DFT results

r2SCAN+U run on α-CrPO4 finished: Cv (T = 50 K) = 6.6 J/(mol K), Cv (T = 100 K) = 28.2 J/(mol K), Cv (T = 200 K) = 67.8 J/(mol K), Cv (T = 298 K) = 93.6 J/(mol K), Cv (T = 600 K) = 128.4 J/(mol K), Cv (T = 1000 K) = 141.0 J/(mol K)